Simulation summary

crystal	symmetry	case	theory	r2SCAN square-wire resistivity ρ (w = 8 nm, T = 300 K, any SOC correction included) [μΩ·cm]
PdMg5Sr	Cmcm, #63	spin-orbit: if heavy	DFT (r2SCAN)	17.8